Cs$_2$VCl$_4$F$_2$ [C2/m, No. 12] by r2SCAN+U+rVV10 → E$_{hull}$ 0.0 meV per atom, density ρ 3.34 g/cm3
C$_{10}$H$_{10}$O$_2$ [P$\bar{1}$, No. 2] by r2SCAN+rVV10 → E$_{hull}$ 181 meV per atom, cohesive energy 5.02 eV/atom, density ρ 1.37 g/cm3
Bi$_3$In$_5$O$_{12}$ [Ia$\bar{3}$d, No. 230] by DFT (r2SCAN) → E$_{hull}$ 118 meV per atom, cohesive energy 4.17 eV/atom, density ρ 7.97 g/cm3, formation energy with SOC -1.441 eV/atom
Na$_2$SrWF$_8$ [Pmmm, No. 47] by r2SCAN+U → E$_{hull}$ 50 meV per atom, density ρ 4.89 g/cm3
perovskite NaZnF$_3$ by DFT (r2SCAN) → E$_{hull}$ 0.0 meV per atom, cohesive energy 3.81 eV/atom, density ρ 4.18 g/cm3
Ba6SbP3 [P21/m] by r2SCAN+rVV10 → E$_{hull}$ 17 meV per atom, cohesive energy 3.93 eV/atom, density ρ 4.34 g/cm3, formation energy with SOC -1.254 eV/atom
Na$_3$BiCl$_6$ [C2, No. 5] by r2SCAN+rVV10 → E$_{hull}$ 8 meV per atom, cohesive energy 3.15 eV/atom, density ρ 3.08 g/cm3, formation energy with SOC -1.728 eV/atom
Li2Cu2NpSe4 [C2/m] by DFT (r2SCAN) → E$_{hull}$ 13 meV per atom, cohesive energy 3.91 eV/atom, density ρ 6.11 g/cm3, formation energy with SOC -1.073 eV/atom
YAuSnTe$_3$ [P2$_1$/m, No. 11] by r2SCAN+rVV10 → E$_{hull}$ 74 meV per atom, cohesive energy 3.93 eV/atom, density ρ 7.37 g/cm3, formation energy with SOC -0.725 eV/atom
GaLa3OS5 [Pnma] by DFT (r2SCAN) → E$_{hull}$ 0.0 meV per atom, cohesive energy 5.58 eV/atom, density ρ 5.00 g/cm3
Na7Ta(SO4)6 [R-3] by DFT (r2SCAN) → E$_{hull}$ 0.0 meV per atom, cohesive energy 4.60 eV/atom, density ρ 3.07 g/cm3, formation energy with SOC -1.935 eV/atom
Cs$_3$MnBr$_5$ [I4/mcm, No. 140] by r2SCAN+U+rVV10 → E$_{hull}$ 13 meV per atom, density ρ 4.10 g/cm3 [expt.: density 3.95 g/cm³ (Cs3CoCl5 type, X-ray density, X-ray powder diffraction)]